DFT results

With HSE06, we obtain for KNaB2O4 (No. 5) a unit cell volume of 623.0 Å³, a number of formula units Z of 6 and a volume per atom of 12.98 Å³.

With r²SCAN+rVV10, we obtain for Sc4Ir (No. 2) a unit cell volume of 107.0 Å³, a number of atoms in the cell of 5 and a volume per atom of 21.40 Å³.

Calculations on Cd2Mg2S3Se (No. 38) with LDA yield a unit cell volume of 387.0 Å³ and a number of formula units Z of 2.

Calculations on YAg3Ge (No. 99) with AM05 yield a unit cell volume of 98.81 Å³ and a number of formula units Z of 1.

Calculations on B2SeS2 (No. 1) with r²SCAN+rVV10 yield a unit cell volume (10 atoms) of 220.2 Å³.

With r²SCAN, we obtain for Ba4PI5 (No. 12) a unit cell volume (Z = 2) of 972.7 Å³.

With BEEF-vdW, we obtain for TaNbW8Mo2 (No. 2) a unit cell volume of 197.0 Å³, a number of formula units Z of 1 and a volume per atom of 16.42 Å³.

With SevenNet-l3i5 (machine-learned potential), we obtain for CsRb2Au3Bi2 (R-3m) a unit cell volume (hexagonal axes) of 906.8 Å³, a number of formula units Z of 3 and a volume per atom of 37.78 Å³.

With r²SCAN+SOC, we obtain for Hf4InGa (No. 12) a unit cell volume of 248.0 Å³ and a number of formula units Z of 2.

Calculations on ScAlGe (No. 63) with PBEsol yield a unit cell volume (Z = 4) of 211.3 Å³.

Calculations on PdCo3GeSi3 (No. 6) with PBE yield a unit cell volume of 103.2 Å³ and a number of formula units Z of 1.

With r²SCAN, we obtain for cubic perovskite PbSnO3 (Pm-3m) a unit cell volume (5 atoms) of 67.22 Å³.

With r²SCAN, we obtain for Hf5Co (Cmmm) a unit cell volume (12 atoms) of 239.7 Å³.

With r²SCAN, we obtain for Ca6Co9Ni4Pb (No. 140) a unit cell volume of 1475 Å³, a number of formula units Z of 4 and a volume per atom of 18.44 Å³.

Calculations on Hf2V2CN3 (No. 25) with PBEsol yield a unit cell volume of 81.69 Å³ and a number of formula units Z of 1.

Calculations on alpha-GeTe with PBEsol yield a unit cell volume (hexagonal axes, 6 atoms) of 156.2 Å³ and a volume per atom of 26.04 Å³.